First-principles data

Q: What does r2SCAN+rVV10 give for GeSbSe in C2/m?
A: The elastic tensor component C44 is 20.4 GPa, the elastic tensor component C55 is 15.0 GPa, the elastic tensor component C66 is 8.2 GPa, the elastic tensor component C15 is 1.7 GPa, the elastic tensor component C25 is -3.0 GPa and the elastic tensor component C35 is 8.3 GPa.

Task: estimate the DFT-r2SCAN result for ZrPd2Si2 in I4/mmm.
Answer: elastic tensor component C11 223 GPa, elastic tensor component C12 131 GPa, elastic tensor component C13 145 GPa, elastic tensor component C33 278 GPa, elastic tensor component C44 68.3 GPa and elastic tensor component C66 82.9 GPa

Q: What does DFT-r2SCAN give for ordered Zr0.75Ti0.25 in P63/mmc?
A: The elastic tensor component C11 is 156 GPa, the elastic tensor component C12 is 67.1 GPa, the elastic tensor component C13 is 67.6 GPa, the elastic tensor component C33 is 170 GPa and the elastic tensor component C44 is 38.0 GPa.

Task: estimate the DFT-r2SCAN result for Sc3Rh2Sn in P4/mmm.
Answer: elastic tensor component C11 217 GPa, elastic tensor component C12 42.3 GPa, elastic tensor component C13 74.9 GPa, elastic tensor component C33 156 GPa, elastic tensor component C44 38.6 GPa and elastic tensor component C66 31.5 GPa

Q: What does DFT-r2SCAN give for TiMn3Pt12 in P4/mmm?
A: The elastic tensor component C11 is 329 GPa, the elastic tensor component C12 is 187 GPa, the elastic tensor component C13 is 186 GPa, the elastic tensor component C33 is 327 GPa, the elastic tensor component C44 is 119 GPa and the elastic tensor component C66 is 120 GPa.

Task: estimate the r2SCAN+rVV10 result for ordered W0.5Mo0.5Te0.5Se0.5S in P3m1.
Answer: elastic tensor component C11 200 GPa, elastic tensor component C12 52.4 GPa, elastic tensor component C13 11.1 GPa, elastic tensor component C33 50.3 GPa, elastic tensor component C44 15.8 GPa and elastic tensor component C14 -0.1 GPa

Q: What does r2SCAN+U give for NbVO4 in C2/m?
A: The elastic tensor component C44 is 42.7 GPa, the elastic tensor component C55 is 46.6 GPa, the elastic tensor component C66 is 49.9 GPa, the elastic tensor component C15 is -3.6 GPa, the elastic tensor component C25 is -2.8 GPa and the elastic tensor component C35 is 8.6 GPa.

Q: What does DFT-r2SCAN give for TaNbS in P4/nmm?
A: The elastic tensor component C11 is 278 GPa, the elastic tensor component C12 is 134 GPa, the elastic tensor component C13 is 29.3 GPa, the elastic tensor component C33 is 67.2 GPa, the elastic tensor component C44 is 39.4 GPa and the elastic tensor component C66 is 132 GPa.

Task: estimate the DFT-r2SCAN result for ordered Cd0.25Zn0.75O in Pmn21.
Answer: elastic tensor component C11 185 GPa, elastic tensor component C12 122 GPa, elastic tensor component C13 110 GPa, elastic tensor component C22 184 GPa, elastic tensor component C23 109 GPa and elastic tensor component C33 192 GPa

Q: What does r2SCAN+rVV10 give for AuAsSe in P21/c?
A: The elastic tensor component C11 is 157 GPa, the elastic tensor component C12 is 18.9 GPa, the elastic tensor component C13 is 16.4 GPa, the elastic tensor component C22 is 124 GPa, the elastic tensor component C23 is 28.4 GPa and the elastic tensor component C33 is 34.2 GPa.

Q: What does DFT-r2SCAN give for gallium(II) oxide (GaO) in Imm2?
A: The elastic tensor component C44 is 38.5 GPa, the elastic tensor component C55 is 62.9 GPa and the elastic tensor component C66 is 29.0 GPa.

Task: estimate the DFT-r2SCAN result for ordered Zr0.5Ti0.5O2 in P1.
Answer: elastic tensor component C44 56.3 GPa, elastic tensor component C55 94.9 GPa, elastic tensor component C66 74.4 GPa, elastic tensor component C14 17.8 GPa, elastic tensor component C15 -13.3 GPa and elastic tensor component C16 18.3 GPa

Q: What does r2SCAN+rVV10 give for C12H12CrO6 in R3?
A: The elastic tensor component C11 is 24.3 GPa, the elastic tensor component C12 is 7.1 GPa, the elastic tensor component C13 is 8.7 GPa, the elastic tensor component C33 is 24.9 GPa, the elastic tensor component C44 is 5.6 GPa and the elastic tensor component C14 is 0.8 GPa.

Measurements on Pb (Fm-3m) find a C11 of 46.6 GPa (fcc), a C12 of 40.9 GPa (single crystal, 293 K, adiabatic, vibrating rod resonance) and a C44 of 14.4 GPa (fcc, single crystal, 298 K).
Task: estimate the DFT-r2SCAN result for face-centered cubic elemental lead.
Answer: elastic tensor component C11 51.2 GPa, elastic tensor component C12 40.6 GPa and elastic tensor component C44 16.9 GPa

Task: estimate the r2SCAN+rVV10 and r2SCAN result for MgInAlTe4 in I-4.
Answer: elastic tensor component C16 1.5 GPa

Task: estimate the DFT-r2SCAN result for Sc4RuZnGa2 in R-3m.
Answer: elastic tensor component C11 184 GPa, elastic tensor component C12 70.5 GPa, elastic tensor component C13 47.2 GPa, elastic tensor component C33 214 GPa, elastic tensor component C44 41.8 GPa and elastic tensor component C14 -20.7 GPa

Task: estimate the DFT-r2SCAN result for CaY2ScAs4 in P2/m.
Answer: elastic tensor component C44 55.7 GPa, elastic tensor component C55 54.1 GPa, elastic tensor component C66 39.9 GPa, elastic tensor component C15 -19.5 GPa, elastic tensor component C25 19.6 GPa and elastic tensor component C35 -0.9 GPa

Q: What does DFT-r2SCAN give for Sc3Pd2Cu in P4/mmm?
A: The elastic tensor component C11 is 164 GPa, the elastic tensor component C12 is 86.5 GPa, the elastic tensor component C13 is 85.0 GPa, the elastic tensor component C33 is 167 GPa, the elastic tensor component C44 is 45.7 GPa and the elastic tensor component C66 is 49.6 GPa.

Q: What does DFT-r2SCAN give for YMnRu in Imma?
A: The elastic tensor component C11 is 171 GPa, the elastic tensor component C12 is 91.6 GPa, the elastic tensor component C13 is 93.2 GPa, the elastic tensor component C22 is 130 GPa, the elastic tensor component C23 is 98.8 GPa and the elastic tensor component C33 is 146 GPa.

Q: What does DFT-r2SCAN give for TiRuIrAl in F-43m?
A: The elastic tensor component C11 is 454 GPa, the elastic tensor component C12 is 143 GPa and the elastic tensor component C44 is 145 GPa.

Q: What does DFT-r2SCAN give for Ba6Rh2PdAg in R3?
A: The elastic tensor component C11 is 34.8 GPa, the elastic tensor component C12 is 19.8 GPa, the elastic tensor component C13 is 18.8 GPa, the elastic tensor component C33 is 30.1 GPa, the elastic tensor component C44 is 10.1 GPa and the elastic tensor component C14 is -0.8 GPa.

Task: estimate the DFT-r2SCAN result for BaAl2 in Imma.
Answer: elastic tensor component C44 38.5 GPa, elastic tensor component C55 44.8 GPa and elastic tensor component C66 38.3 GPa

Task: estimate the DFT-r2SCAN result for CaMgIr4 in F-43m.
Answer: elastic tensor component C11 249 GPa, elastic tensor component C12 166 GPa and elastic tensor component C44 88.7 GPa

Q: What does r2SCAN+U give for BaSr7Mn3Ti5O24 in Cm?
A: The elastic tensor component C11 is 348 GPa, the elastic tensor component C12 is 93.8 GPa, the elastic tensor component C13 is 107 GPa, the elastic tensor component C22 is 344 GPa, the elastic tensor component C23 is 109 GPa and the elastic tensor component C33 is 334 GPa.